{"formula": "TiNbCo4", "sg": "F-43m", "xc": "PBEsol", "conventional cell volume [Å³]": 286.2, "number of formula units Z": 4}
{"formula": "KNbS2", "sg": "P6_3/mmc", "xc": "r2SCAN", "cell volume (8 atoms) [Å³]": 161.4}
{"formula": "Mg3Sc2Co2", "sg": "C2/m", "xc": "MACE-MPA-0 (machine-learned potential)", "volume of the conventional unit cell [Å³]": 263.4, "number of atoms in the cell": 14}
{"formula": "HfZrTi2O8", "sg": "Pm", "xc": "PBEsol", "unit-cell volume (12 atoms) [Å³]": 221.8}